Computed values

formula & symmetry & method & remark & formation energy per atom [eV per atom] \\
\hline
TiCoCu2 & P4mm & PW91 & doubtful: it includes the strain energy of another functional's geometry & -0.09 \\